Calculated properties

Within r²SCAN, Sn4Pt2Pd (space group #166) is found to have an energy above hull of 7 meV/atom, a cohesive energy of 4.57 eV/atom, a states at Fermi level of 0.30 per eV per atom, an unenhanced Sommerfeld coefficient of 5.04 mJ/(mol K²), a density of 10.86 g/cm³ and a formation energy with spin-orbit coupling of -0.483 eV/atom.
Within r²SCAN, Pt2Cu3Zn6 (space group P1) is found to have an energy above hull of 58 meV/atom, a cohesive energy of 3.17 eV/atom, a states at Fermi level of 0.25 per eV per atom, an unenhanced Sommerfeld coefficient of 6.4 mJ/(mol K²), a density of 11.01 g/cm³ and a formation energy with spin-orbit coupling of -0.261 eV/atom.
Within r²SCAN, Hf2InBa3O9 (space group #164) is found to have an energy above hull of 45 meV/atom, a cohesive energy of 6.23 eV/atom, a states at Fermi level of 0.50 per eV per atom, an unenhanced Sommerfeld coefficient of 17.8 mJ/(mol K²), a density of 7.66 g/cm³ and a formation energy with spin-orbit coupling of -3.104 eV/atom.
Al6ZnFe5 (space group #65) was studied in r²SCAN, where its energy above hull equals 43 meV/atom, its cohesive energy equals 4.05 eV/atom, its states at Fermi level equals 0.34 per eV per atom, its unenhanced Sommerfeld coefficient equals 9.7 mJ/(mol K²) and its density equals 5.42 g/cm³.
Within r²SCAN, PdPt2Cu2 (space group Cmmm) is found to have an energy above hull of 92 meV/atom, a cohesive energy of 4.71 eV/atom, a states at Fermi level of 0.75 per eV per atom, an unenhanced Sommerfeld coefficient of 8.80 mJ/(mol K²), a density of 14.76 g/cm³ and a formation energy with spin-orbit coupling of -0.052 eV/atom.
Within r2SCAN+rVV10, SnNiBa (space group #12) is found to have an energy above hull of 140 meV/atom, a cohesive energy of 3.97 eV/atom, a states at Fermi level of 0.96 per eV per atom, an unenhanced Sommerfeld coefficient of 6.75 mJ/(mol K²), a density of 6.38 g/cm³ and a formation energy with spin-orbit coupling of -0.441 eV/atom.
In3PtSr3 (space group #12) was studied in r²SCAN, where its energy above hull equals 33 meV/atom, its cohesive energy equals 3.28 eV/atom, its states at Fermi level equals 0.58 per eV per atom, its unenhanced Sommerfeld coefficient equals 9.59 mJ/(mol K²), its density equals 6.13 g/cm³ and its formation energy with spin-orbit coupling equals -0.663 eV/atom.
Sc4CSb2N (space group #164) was studied in r²SCAN, where its energy above hull equals 125 meV/atom, its cohesive energy equals 5.34 eV/atom, its states at Fermi level equals 0.51 per eV per atom, its unenhanced Sommerfeld coefficient equals 9.68 mJ/(mol K²), its density equals 5.35 g/cm³ and its formation energy with spin-orbit coupling equals -1.139 eV/atom.
Within r²SCAN, Ca3Al8 (space group Immm) is found to have an energy above hull of 45 meV/atom, a cohesive energy of 3.43 eV/atom, a states at Fermi level of 0.35 per eV per atom, an unenhanced Sommerfeld coefficient of 9.1 mJ/(mol K²) and a density of 2.25 g/cm³.
Within r²SCAN, CrMn4Ru (space group C2) is found to have an energy above hull of 247 meV/atom, a cohesive energy of 3.64 eV/atom, a states at Fermi level of 0.64 per eV per atom, an unenhanced Sommerfeld coefficient of 9.06 mJ/(mol K²) and a density of 7.40 g/cm³.
CuMg4O5 (space group I4/mmm) was studied in r²SCAN, where its energy above hull equals 38 meV/atom, its cohesive energy equals 4.99 eV/atom, its states at Fermi level equals 0.09 per eV per atom, its unenhanced Sommerfeld coefficient equals 2.1 mJ/(mol K²) and its density equals 4.30 g/cm³.
Within r²SCAN, RuNi8Se8 (space group #225) is found to have an energy above hull of 0.0 meV/atom, a cohesive energy of 4.10 eV/atom, a states at Fermi level of 0.87 per eV per atom, an unenhanced Sommerfeld coefficient of 34.8 mJ/(mol K²) and a density of 7.01 g/cm³.
Cu2YTe3 (space group #12) was studied in r2SCAN+rVV10, where its energy above hull equals 59 meV/atom, its cohesive energy equals 4.04 eV/atom, its states at Fermi level equals 0.42 per eV per atom, its unenhanced Sommerfeld coefficient equals 6.00 mJ/(mol K²), its density equals 6.18 g/cm³ and its formation energy with spin-orbit coupling equals -0.686 eV/atom.
Within r²SCAN, ZrScSe3 (space group #12) is found to have an energy above hull of 51 meV/atom, a cohesive energy of 5.19 eV/atom, a states at Fermi level of 0.38 per eV per atom, an unenhanced Sommerfeld coefficient of 4.50 mJ/(mol K²) and a density of 5.22 g/cm³.
Within r²SCAN, SnZnIrNi (space group #216) is found to have an energy above hull of 119 meV/atom, a cohesive energy of 4.27 eV/atom, a states at Fermi level of 0.58 per eV per atom, an unenhanced Sommerfeld coefficient of 5.44 mJ/(mol K²), a density of 12.39 g/cm³ and a formation energy with spin-orbit coupling of -0.126 eV/atom.
In3CuPd2La3 (space group #189) was studied in r²SCAN, where its energy above hull equals 0.0 meV/atom, its cohesive energy equals 4.22 eV/atom, its states at Fermi level equals 0.62 per eV per atom, its unenhanced Sommerfeld coefficient equals 13.23 mJ/(mol K²) and its density equals 8.02 g/cm³.
Ga2ZnNi4La (space group #166) was studied in r²SCAN, where its energy above hull equals 59 meV/atom, its cohesive energy equals 4.10 eV/atom, its states at Fermi level equals 0.52 per eV per atom, its unenhanced Sommerfeld coefficient equals 9.76 mJ/(mol K²) and its density equals 8.05 g/cm³.
Within r²SCAN, PdMoP2 (space group #194) is found to have an energy above hull of 76 meV/atom, a cohesive energy of 4.65 eV/atom, a states at Fermi level of 0.24 per eV per atom, an unenhanced Sommerfeld coefficient of 2.32 mJ/(mol K²) and a density of 7.28 g/cm³.
Cu3Pt2Ni3 (space group #47) was studied in r²SCAN, where its energy above hull equals 51 meV/atom, its cohesive energy equals 4.70 eV/atom, its states at Fermi level equals 0.74 per eV per atom, its unenhanced Sommerfeld coefficient equals 13.92 mJ/(mol K²), its density equals 12.89 g/cm³ and its formation energy with spin-orbit coupling equals -0.067 eV/atom.
Within r²SCAN, Ru2MoB4 (space group #71) is found to have an energy above hull of 90 meV/atom, a cohesive energy of 6.46 eV/atom, a states at Fermi level of 0.47 per eV per atom, an unenhanced Sommerfeld coefficient of 7.77 mJ/(mol K²) and a density of 8.77 g/cm³.
Within r2SCAN+rVV10, La4Te7 (space group #111) is found to have an energy above hull of 19 meV/atom, a cohesive energy of 4.87 eV/atom, a states at Fermi level of 0.14 per eV per atom, an unenhanced Sommerfeld coefficient of 3.7 mJ/(mol K²), a density of 6.52 g/cm³ and a formation energy with spin-orbit coupling of -1.732 eV/atom.
Within r2SCAN+rVV10, BaYSe2 (space group R3m) is found to have an energy above hull of 74 meV/atom, a cohesive energy of 5.14 eV/atom, a states at Fermi level of 0.60 per eV per atom, an unenhanced Sommerfeld coefficient of 5.64 mJ/(mol K²) and a density of 5.53 g/cm³.
Co2NiPd6 (space group C2/m) was studied in r²SCAN, where its energy above hull equals 33 meV/atom, its cohesive energy equals 4.30 eV/atom, its states at Fermi level equals 0.72 per eV per atom, its unenhanced Sommerfeld coefficient equals 15.21 mJ/(mol K²) and its density equals 10.81 g/cm³.
AgPdTiHf (space group #99) was studied in r²SCAN, where its energy above hull equals 29 meV/atom, its cohesive energy equals 4.86 eV/atom, its states at Fermi level equals 0.50 per eV per atom, its unenhanced Sommerfeld coefficient equals 4.76 mJ/(mol K²), its density equals 10.47 g/cm³ and its formation energy with spin-orbit coupling equals -0.356 eV/atom.
Within r²SCAN, CeNa3F8 (space group #221) is found to have an energy above hull of 50 meV/atom, a cohesive energy of 4.33 eV/atom, a states at Fermi level of 0.63 per eV per atom, an unenhanced Sommerfeld coefficient of 17.8 mJ/(mol K²) and a density of 3.73 g/cm³.
Within r2SCAN+rVV10, In11Se16 (space group P-4m2) is found to have an energy above hull of 11 meV/atom, a cohesive energy of 3.34 eV/atom, a states at Fermi level of 0.14 per eV per atom, an unenhanced Sommerfeld coefficient of 8.9 mJ/(mol K²) and a density of 5.77 g/cm³.
Within r²SCAN, Sn3PtK (space group #107) is found to have an energy above hull of 17 meV/atom, a cohesive energy of 3.66 eV/atom, a states at Fermi level of 0.42 per eV per atom, an unenhanced Sommerfeld coefficient of 5.00 mJ/(mol K²), a density of 7.30 g/cm³ and a formation energy with spin-orbit coupling of -0.382 eV/atom.
AlNbTi (space group #62) was studied in r²SCAN, where its energy above hull equals 64 meV/atom, its cohesive energy equals 5.22 eV/atom, its states at Fermi level equals 0.76 per eV per atom, its unenhanced Sommerfeld coefficient equals 5.40 mJ/(mol K²) and its density equals 5.49 g/cm³.
CoFe3P2 (space group #26) was studied in r²SCAN, where its energy above hull equals 75 meV/atom, its cohesive energy equals 4.55 eV/atom, its states at Fermi level equals 0.18 per eV per atom, its unenhanced Sommerfeld coefficient equals 2.58 mJ/(mol K²) and its density equals 7.30 g/cm³.
Within r²SCAN, Au2MnSn (space group P4/mmm) is found to have an energy above hull of 98 meV/atom, a cohesive energy of 3.48 eV/atom, a states at Fermi level of 0.29 per eV per atom, an unenhanced Sommerfeld coefficient of 2.76 mJ/(mol K²), a density of 12.48 g/cm³ and a formation energy with spin-orbit coupling of -0.147 eV/atom.
Within r²SCAN, Pt2TaMg (space group #25) is found to have an energy above hull of 39 meV/atom, a cohesive energy of 6.02 eV/atom, a states at Fermi level of 0.55 per eV per atom, an unenhanced Sommerfeld coefficient of 5.20 mJ/(mol K²), a density of 15.36 g/cm³ and a formation energy with spin-orbit coupling of -0.750 eV/atom.
Within r²SCAN, Ni9FeSb2 (space group #123) is found to have an energy above hull of 41 meV/atom, a cohesive energy of 4.39 eV/atom, a states at Fermi level of 0.79 per eV per atom, an unenhanced Sommerfeld coefficient of 22.4 mJ/(mol K²), a density of 9.53 g/cm³ and a formation energy with spin-orbit coupling of -0.087 eV/atom.